Computed values

Calculations on rhombohedral O12OsSc6 (space group R-3) with DFT (r2SCAN) yield a Sc 3d orbital occupancy per atom of 1.2, an occupied Sc 3d band center relative to the valence band maximum of -3.58 eV, an Os 5d orbital occupancy per atom of 5.0, an occupied Os 5d band center relative to the valence band maximum of -5.20 eV, an O 2p orbital occupancy per atom of 4.9 and an occupied O 2p band center relative to the valence band maximum of -3.23 eV.

With DFT (r2SCAN), we obtain for hexagonal B2Co3Y (space group P6/mmm) (at 20 GPa) a minimum optical phonon frequency ω_min at the Γ point (imaginary modes negative) of 184.8 1/cm.

Calculations on monoclinic MgSeO3·2H2O (011) (space group P2_1/c) (OH (out of O2H) termination above 2 H, O (out of O2H) and O, from the bulk band edges) with DFT (r2SCAN) yield a valence band maximum below the vacuum level of 6.56 eV.

Calculations on monoclinic C14H8O2 (space group P2_1/c) with r²SCAN+rVV10 yield a Vzz(O) of 16.1 ×10²¹ V/m², an O-site field-gradient asymmetry parameter of 0.45, an absolute value of eQV_zz/h at the oxygen nucleus of 9.99 MHz and a highest NQR transition frequency for O of 2.89 MHz.

With r²SCAN with HSE06 band edges, we obtain for the cobalt vacancy (V_Co) in hexagonal C3CoN3Sr3 (space group P6_3/m) (remark: further charges may be stable) a number of unpaired electrons per defect of charge +3 of 0.00, a number of unpaired electrons per defect of charge +2 of 1 and a number of unpaired electrons per defect of charge +1 of 0.00.

With GW (G₀W₀@r²SCAN), we obtain for orthorhombic BaCuS3Sm (space group Cmcm) a QP weight at the VBM of 0.72 and a QP weight at the CBM of 0.80.

Calculations on cubic Cu3Ga (110) (space group Pm-3m) with DFT (r2SCAN) yield an E_vac − EF of 4.55 eV.

With DFT (r2SCAN), we obtain for orthorhombic ordered Ag2In0.5Ga0.5 (space group Cmcm) an average partial charge on silver by Bader partitioning of -0.11 e, an average partial charge on indium by Bader partitioning of 0.39 e and an average partial charge on gallium by Bader partitioning of 0.07 e.

With DFT (r2SCAN), we obtain for Ni5PdTe8 (space group F-43m) a plasma frequency ωp of 3.55 eV, an rms Fermi velocity ⟨v_F²⟩^(1/2) of 4.57 ×10⁵ m/s, a resistivity–mean free path product (ρλ) of 20.2 ×10⁻¹⁶ Ω m² and a transport spin polarization of 13 %.

Calculations on monoclinic Cs2S3Si (space group C2/m) with r²SCAN+rVV10 yield an electron mass 18° off the [101] direction of 0.83 m_0, a conduction-band effective mass along b of 2.4 m_0 and an electron mass 4° off the [10−1] direction of 2.9 m_0.

With DFT (r2SCAN), we obtain for langasite-type Al3NbO14Si2Sr3 (remark: without LO-TO splitting) a highest optical phonon frequency at Γ of 1001 1/cm.

With r²SCAN+rVV10, we obtain for trigonal Bi2Se5Sr2 (space group P-3m1) a modulus of rigidity of 23.2 GPa, a tensile modulus of 57.7 GPa, a transverse contraction ratio of 0.25, a calculated density of 6.15 g/cm^3, a bulk modulus under hydrostatic loading of 36.5 GPa and an AU of 1.3.